Calculated properties

| compound | space group | system | functional | remark | result |
|---|---|---|---|---|---|
| Na2MgGeCl6 | R3 | - | r2SCAN shifted to the HSE06 gap | - | refractive index extrapolated to infinite wavelength 1.83; ion-clamped dielectric constant 3.35; refractive index at 589 nm 1.88; Δn (long-wavelength limit) 0.004; birefringence at a wavelength of 589 nm 0.003; ν_d 23 |
| SrY2RhO6 | P21/c | (001) surface, ending in O over O and SrRh, from the bulk band edges | HSE | - | conduction band minimum below the vacuum level 2.52 eV |
| Sr2GeSe3 | C2/c | - | r2SCAN+rVV10 | - | bulk modulus B 44.9 GPa |
| Rb2TbScTe4 | P2/m | Tb on Rb's site, site 1e at 0.5 0.5 0 | r2SCAN+rVV10 with HSE06 band edges | - | non-4f unpaired-electron count for net charge +2 0.00; non-4f unpaired-electron count for net charge +1 1; non-4f unpaired-electron count for net charge 0 2 |
| WCoP | Pnma | Ta at infinite dilution | r²SCAN | it replaces W; with a chemical potential of 0.0 eV for the replaced atom | solution energy relative to the elemental solute -1.13 eV |
| Ba3Sr3Sb2N2 | P63/mmc | holes | HSE06+SOC | - | absolute Seebeck coefficient S(T = 900 K) at doping level N = 1e+18 cm⁻³ 552 μV K⁻¹; absolute Seebeck coefficient S(T = 900 K) at doping level N = 1e+19 cm⁻³ 358 μV K⁻¹; absolute Seebeck coefficient S(T = 900 K) at doping level N = 1e+20 cm⁻³ 185 μV K⁻¹ |
| BeGa2S4 | I-42m | - | GGA-PBEsol | - | formation energy per atom -0.82 eV/atom |
| Cu2InAlTe4 | I-42m | (100) facet, 12.2 Å film | HISS | - | E_vac − E_VBM 5.21 eV |